- AuYAs2 in Cmce: r2SCAN meta-GGA E_above_hull 101 meV atom⁻¹, E_coh 4.15 eV per atom, DOS at EF 0.15 per eV per atom, unrenormalized Sommerfeld coefficient γ0 1.40 mJ/(mol K²), ρ_calc 8.80 g/cc, formation energy per atom including spin-orbit coupling -0.828 eV per atom
- Pt4CaSb2 in P42/mnm: r2SCAN meta-GGA E_above_hull 130 meV atom⁻¹, E_coh 4.84 eV per atom, DOS at EF 0.42 per eV per atom, unrenormalized Sommerfeld coefficient γ0 7.00 mJ/(mol K²), ρ_calc 12.86 g/cc, formation energy per atom including spin-orbit coupling -0.527 eV per atom
- Al4Ag6Y in P-6m2: r2SCAN meta-GGA E_above_hull 69 meV atom⁻¹, E_coh 3.41 eV per atom, DOS at EF 0.34 per eV per atom, unrenormalized Sommerfeld coefficient γ0 8.8 mJ/(mol K²), ρ_calc 7.03 g/cc
- AuPd3Y2Ge4 in P-4m2: r2SCAN meta-GGA E_above_hull 45 meV atom⁻¹, E_coh 4.68 eV per atom, DOS at EF 0.37 per eV per atom, unrenormalized Sommerfeld coefficient γ0 8.7 mJ/(mol K²), ρ_calc 8.76 g/cc, formation energy per atom including spin-orbit coupling -0.737 eV per atom
- Zn4Cu3Fe in P4/mmm: r2SCAN meta-GGA E_above_hull 31 meV atom⁻¹, E_coh 2.85 eV per atom, DOS at EF 0.32 per eV per atom, unrenormalized Sommerfeld coefficient γ0 6.00 mJ/(mol K²), ρ_calc 8.44 g/cc
- Pd15YSb4 in P4/mmm: r2SCAN meta-GGA E_above_hull 54 meV atom⁻¹, E_coh 4.25 eV per atom, DOS at EF 0.51 per eV per atom, unrenormalized Sommerfeld coefficient γ0 24.0 mJ/(mol K²), ρ_calc 10.98 g/cc, formation energy per atom including spin-orbit coupling -0.457 eV per atom
- Ti3Ru2Rh in P4/mmm: r2SCAN meta-GGA E_above_hull 7 meV atom⁻¹, E_coh 6.17 eV per atom, DOS at EF 0.52 per eV per atom, unrenormalized Sommerfeld coefficient γ0 7.38 mJ/(mol K²), ρ_calc 8.56 g/cc
- W2V4Ti in P1: r2SCAN meta-GGA E_above_hull 35 meV atom⁻¹, E_coh 5.63 eV per atom, DOS at EF 1.04 per eV per atom, unrenormalized Sommerfeld coefficient γ0 17.22 mJ/(mol K²), ρ_calc 10.13 g/cc, formation energy per atom including spin-orbit coupling -0.013 eV per atom
- Zn2IrMg in Fm-3m: r2SCAN meta-GGA E_above_hull 60 meV atom⁻¹, E_coh 3.25 eV per atom, DOS at EF 0.36 per eV per atom, unrenormalized Sommerfeld coefficient γ0 3.36 mJ/(mol K²), ρ_calc 10 g/cc, formation energy per atom including spin-orbit coupling -0.294 eV per atom
- Ga8Ag3Sr3 in Immm: r2SCAN meta-GGA E_above_hull 29 meV atom⁻¹, E_coh 3.03 eV per atom, DOS at EF 0.32 per eV per atom, unrenormalized Sommerfeld coefficient γ0 10.6 mJ/(mol K²), ρ_calc 6.50 g/cc
- Zn3Ca in Cmcm: r2SCAN meta-GGA E_above_hull 28 meV atom⁻¹, E_coh 1.89 eV per atom, DOS at EF 0.47 per eV per atom, unrenormalized Sommerfeld coefficient γ0 4.44 mJ/(mol K²), ρ_calc 5.24 g/cc
- Sr2AuIn8 in P4/mmm: r2SCAN meta-GGA E_above_hull 82 meV atom⁻¹, E_coh 2.75 eV per atom, DOS at EF 0.48 per eV per atom, unrenormalized Sommerfeld coefficient γ0 12.4 mJ/(mol K²), ρ_calc 7.28 g/cc, formation energy per atom including spin-orbit coupling -0.373 eV per atom
- Co2La5Ge in I4/mcm: r2SCAN meta-GGA E_above_hull 81 meV atom⁻¹, E_coh 4.38 eV per atom, DOS at EF 0.66 per eV per atom, unrenormalized Sommerfeld coefficient γ0 12.40 mJ/(mol K²), ρ_calc 6.93 g/cc
- PtNi6Fe2 in C2/m: r2SCAN meta-GGA E_above_hull 49 meV atom⁻¹, E_coh 4.89 eV per atom, DOS at EF 0.84 per eV per atom, unrenormalized Sommerfeld coefficient γ0 17.91 mJ/(mol K²), ρ_calc 10.63 g/cc, formation energy per atom including spin-orbit coupling -0.116 eV per atom
- Sc4Pd3Au2 in C2/m: r2SCAN meta-GGA E_above_hull 80 meV atom⁻¹, E_coh 4.73 eV per atom, DOS at EF 0.54 per eV per atom, unrenormalized Sommerfeld coefficient γ0 11.52 mJ/(mol K²), ρ_calc 9.12 g/cc, formation energy per atom including spin-orbit coupling -0.831 eV per atom
- Pd2CuAg3 in P-1: r2SCAN meta-GGA E_above_hull 56 meV atom⁻¹, E_coh 3.49 eV per atom, DOS at EF 0.30 per eV per atom, unrenormalized Sommerfeld coefficient γ0 4.32 mJ/(mol K²), ρ_calc 10.7 g/cc